triclinic Ca2MgCr2O8·2H2O (P-1); HSE; calculated E_g: 2.4 eV
HfZrNb14 (Cmmm); r²SCAN; calculated E_g: 0.0 eV